Computed values

C10H8Cl2F2N2Pt in P-1, No. 2, under an applied pressure of 1.5 GPa / rVV10 (remark: doubtful) / hole eff. mass (directional harmonic avg.): 5.852 m0
Sc2Ni2O7 in Fd-3m, No. 227, vacant oxygen site, 48f (0.34, 0.12, 0.12), at equilibrium with the competing phases the host would decompose into / r2SCAN with HSE06 band edges / formation energy at the VBM for charge state +2: -0.99 eV / formation energy at the VBM for charge state +1: -0.03 eV / formation energy at the VBM for charge state 0: 1.07 eV
ZnMg2PbSeTe3 in Amm2, No. 38 / PBEsol (remark: without LO-TO splitting) / ω_max(Γ): 225 cm^-1
Al13Mn2 (011) surface in P-1, No. 2 / r²SCAN / specific surface energy: 1.17 J/m^2
CdMg2S3 in Fdd2, No. 43, cadmium-on-sulfur antisite, Wyckoff position 16b at (0.0, 0.25, 0.37) / r2SCAN with HSE06 band edges (remark: further charges may be stable) / emission bandwidth at room temperature for hole capture by a center of charge +1: 0.48 eV
IrMgO4 in Cmmm, No. 65, double counting: following, bands: r2scan, kelvin: 600, wavelength: 633 / r2SCAN+DMFT at 600 K with no U on the anions / band gap in the paramagnetic state (DMFT optics): 0.0 eV / reflectivity at 633 nm (DMFT): 40 % / α_DMFT(λ = 633 nm): 37.2 per μm / conductivity spectral weight from 0 to 0.5 eV in DMFT, normalised to its band-theory value: 86 % / DMFT solar absorptance of a flat metal surface: 68 % / light transmittance τ_v (10 nm film, DMFT): 34.5 %
Hf4PdC3 in R-3m / r²SCAN / real part of the dielectric function at 633 nm: 0.01 / Im(ε) at 633 nm: 18
VMg2O3 in Immm, No. 71, neutral vacant vanadium site, V-rich regime / r2SCAN+U / ΔM_tot: 1 μ_B
perovskite-type Rh3TmB (110) surface, terminated by a half-occupied layer of Rh over TmRhB / r²SCAN / shift of the outer Rh atoms toward the vacuum, relative to the slab midplane: -0.20 Å
CoSrSbO5 in P2_1/c, No. 14 / r²SCAN / maximum on-site magnetic moment: 1.67 μ_B / saturation magnetization: 0.00 T / energy by which FM order is favored over the best competing order: -1.5 meV per magnetic atom
LaClF2 in Cmcm, No. 63 / r²SCAN / per-atom electron population of the occupied F(2p) states: 5.5 / centre of gravity of the occupied F 2p states with respect to the top of the valence band: -3.17 eV
PdNaIO6 in P-31c, No. 163 / r2SCAN shifted to the HSE06 gap / absorption threshold for vertical transitions at α = 1 μm⁻¹: 3.46 eV / theoretical onset energy in excess of the band gap E_g: 0.01 eV / absorption threshold for vertical transitions at α = 10 μm⁻¹: 3.66 eV / 589 nm absorption coefficient due to k-conserving transitions: 0.00 per μm / ideal PCE at 0.5 μm absorber thickness (direct transitions only): 1.4 %
Yb3Cu6Sn5 in Immm / r²SCAN / incompressibility: 81 GPa
Ru5NiTa2B2 in P4/mbm, No. 127 / r²SCAN / Ni spin moment magnitude (with SOC): 0.72 μ_B
La3CuSnSe7 in P63 / r2SCAN+rVV10 and r2SCAN / frequency of the most intense Raman mode: 199 cm^-1 / % of total integrated Raman intensity in the dominant peak: 43 / scattering efficiency of the strongest Raman line: 4800 ×10⁻⁹ per cm per sr / total Raman efficiency S_tot: 11000 ×10⁻⁹ per cm per sr / mean ε_∞: 8.10
ordered Mg0.5Hg0.5S in R3m, No. 160 / r²SCAN / elastic tensor component C11: 88.7 GPa / elastic tensor component C12: 48.0 GPa / elastic tensor component C13: 40.9 GPa / elastic tensor component C33: 91.5 GPa / elastic tensor component C44: 14.9 GPa / elastic tensor component C14: -7.8 GPa
Ti (0001) on top of δ-MoN-type MoN (10−10) / r2SCAN+rVV10 (remark: this method failed its lab check) / ideal work of separation: 4.98 J/m^2 / adhesion work (no more than twice the surface energy of the metal): 4.81 J/m^2 / wetting angle: 0 °
AuPt2RhBa8 in P2/m, No. 10 / r²SCAN / shear elastic modulus: 9.9 GPa / tensile modulus: 25.9 GPa / Poisson's ratio: 0.31 / density: 5.60 g/cc / bulk modulus: 22.8 GPa / universal anisotropy index A^U: 0.36
RaCdGe in P63/mmc / HSE06 / theoretical band gap: 0.00 eV
Sn4Ni in Ccce, No. 68 / r²SCAN / cell volume per atom: 22.8 Å³/atom
VScO3 in Ibca, No. 73, temperature: 300 / Boltzmann equation in r2SCAN+U / average phonon linewidth-to-frequency ratio at room temperature from the Boltzmann transport equation with r2SCAN+U: 0.98 % / κ_C/(κ_P + κ_C) at room temperature (r2SCAN+U phonon BTE): 5.52 %
MgV6O15 in Cm, (100) surface, ending in half a plane of O over O and Mg / r²SCAN / work function Φ: 5.60 eV
SnAl2AgBa in I4mm, No. 107 / r²SCAN / per-atom electron population of the occupied Ba(5p) states: 6.0 / centroid of the occupied Ba 5p PDOS (E_F = 0): -13.72 eV / per-atom electron population of the occupied Ag(4d) states: 9.8 / centroid of the occupied Ag 4d PDOS (E_F = 0): -5.54 eV / per-atom electron population of the occupied Al(3p) states: 2.3 / centroid of the occupied Al 3p PDOS (E_F = 0): -3.06 eV
RuNi2Pt2Pd in P4/mmm / PET-OMat-S (machine-learned potential) / min. optical phonon freq. at Γ (imag. as negative): 76.03 cm^-1